With HSE06 hybrid DFT, we obtain for Sc8CTe3S3 in R-3m a calculated bandgap of 0.00 eV.
With r²SCAN+U, we obtain for K2MnF6 in P63mc a DOS effective mass md* of the conduction band of 14 m0, an effective density of states at the conduction band edge at room temperature of 1.2e+21 cm^-3, an energy separation to the next conduction band of the same spin of 0.00 eV, an opposite-spin CB edge relative to the overall CB minimum of 0.66 eV, a valence-band hole effective mass of 19 m0 and a valence-band density-of-states effective mass of 22 m0.
With r2SCAN meta-GGA, we obtain for a CsVWO6(011) slab in Ima2 (remark: perhaps lowered by a distortion) a surface energy σ of 0.72 J/m².
Calculations on HfS2 in P63/mmc with HSE06 + SOC yield a ratio of electrical conductivity to relaxation time at 900 K without doping of 0.00022 ×10¹⁸ per Ω m s.
With r²SCAN+rVV10 with HSE06 band edges, we obtain for Sb on the Al site (Sb(Al)) in Sr3AlSb3 in Cmce a PL band width W(300 K) for electron capture by the +1 state of 0.24 eV.
Calculations on Y2PtAuIn4 in Amm2 with r2SCAN meta-GGA yield a mean atoms-in-molecules (AIM) basin volume for Y of 16.9 Å^3, a mean atoms-in-molecules (AIM) basin volume for Pt of 27.0 Å^3, a mean atoms-in-molecules (AIM) basin volume for Au of 26.9 Å^3 and a mean atoms-in-molecules (AIM) basin volume for In of 22.7 Å^3.
With r²SCAN+rVV10, we obtain for Pu2Br2Cl3 in C2/m a magnetic polarization J of 0.72 T.
With TM, we obtain for CaLaIrZn in Amm2 (-2.25% [001] uniaxial strain, lateral dimensions fixed) a near-Fermi-level density of states (DOS, window half-width ≈ 0.2 eV) of 0.665 states/eV per atom and an average band velocity magnitude at EF of 3.619 10⁵ m/s.
Calculations on PbCd3Se4 in Cm with HSE06 hybrid DFT yield a minimum optical phonon frequency ω_min at the Γ point (imaginary modes negative) of 24.84 1/cm.
Calculations on Li2FeScSi4O12 in C2 with r²SCAN+U (remark: without LO-TO splitting) yield a top zone-centre optical mode of 1090 1/cm.
Calculations on Sc5Mo2C7 in Cmmm with r2SCAN meta-GGA yield a modulus of elasticity in shear of 101 GPa, an elastic modulus of 255 GPa, a Poisson's ratio σ of 0.26, a theoretical density of 4.73 g/cc, an incompressibility K of 174 GPa and a universal anisotropy of 0.67.
With r²SCAN+rVV10, we obtain for a random alloy of Mo0.111W0.889Se2 in P63/mmc an alloy formation energy relative to the end members of -0.5 meV per atom, an Ω (regular solution model) of -0.016 eV per shared site, a theoretical density of 8.90 g/cc and a volume expansion relative to Vegard's rule of 0.0 %.
With r2SCAN meta-GGA, we obtain for Tb2Ni2Zn in Immm a C_abs/V of a small sphere in water (400–700 nm) of 15 μm²/μm³ and a C_abs/V of a small sphere in water (700–1350 nm) of 5.3 μm²/μm³.
With HSE06 + SOC, we obtain for electrons in Ca3Al2Ge2 in Immm a thermoelectric power at room temperature and a carrier density of 1e+20 cm⁻³ of 0 μV K⁻¹.
Calculations on CdNiC2O6 in R-3 (biaxially strained by +2% in the (0001) plane, cell otherwise fixed) with GGA-PBEsol yield a minimum optical phonon frequency ω_min at the Γ point (imaginary modes negative) of 131.5 1/cm.
Calculations on Li4MnSc3S8 in R-3m with HSE06 hybrid DFT yield a calculated Eg (one spin channel) of 2.57 eV.